Calculated properties

When trigonal Cd3Hg3S2Se4 in P3m1 is calculated with N12, the unit cell volume is 333.2 Å³ and the number of formula units Z is 1.
We ran SevenNet-0+D3(BJ) (machine-learned potential) on trigonal In2Bi2Se5 in P-3m1 and found that its unit cell volume is 240.5 Å³ and its number of atoms in the cell is 9.
When R8 Ge in R-3 is calculated with DFT (PBEsol), the unit cell volume (hexagonal axes, 24 atoms) is 493.8 Å³.
When monoclinic Pt5As2 in C2/c is calculated with DFT (r2SCAN), the unit cell volume is 462.6 Å³, the number of formula units Z is 4 and the volume per atom is 16.52 Å³.
We ran r²SCAN+rVV10 on tetragonal TlInSb2 in I-42d and found that its unit cell volume (16 atoms) is 572.6 Å³ and its volume per atom is 35.79 Å³.
When BaSrPd4P4 in C2/m is calculated with PET-OMAD-S (machine-learned potential), the unit cell volume (20 atoms) is 355.5 Å³ and the volume per atom is 17.77 Å³.
We ran OFR2 on monoclinic SbInO3 in Cm and found that its unit cell volume is 157.1 Å³ and its number of formula units Z is 2.
We ran HSEsol on AgNi2Ga in P4/mmm and found that its unit cell volume (Z = 1) is 49.87 Å³ and its volume per atom is 12.47 Å³.
We ran hybrid DFT (HSE06) on monoclinic Cd2HgTe3 in Cc and found that its unit cell volume is 848.1 Å³ and its number of atoms in the cell is 24.
When hexagonal Sc2AgGeN4 in P-6m2 is calculated with DFT (PBE), the unit cell volume is 106.9 Å³ and the number of atoms in the cell is 8.
We ran DFT (r2SCAN) on GdAl in Pbcm and found that its unit cell volume is 386.9 Å³, its number of formula units Z is 8 and its volume per atom is 24.18 Å³.
We ran BLYP on delta-NbN and found that its unit cell volume (8 atoms) is 89.84 Å³.
We ran PET-OMAD-S (machine-learned potential) on InGaAsP in Pmm2 and found that its unit cell volume is 95.99 Å³ and its number of formula units Z is 1.
When trigonal AlWO5 in P-3 is calculated with r²SCAN+rVV10, the unit cell volume (Z = 8) is 604.8 Å³ and the volume per atom is 10.80 Å³.
We ran r²SCAN+rVV10 on hexagonal Nb4H3Se2S6 in P63/mmc and found that its unit cell volume is 496.2 Å³ and its number of atoms in the cell is 30.
We ran HSE06+D3 on hexagonal LiBaBi in P63/mmc and found that its unit cell volume (Z = 2) is 185.2 Å³.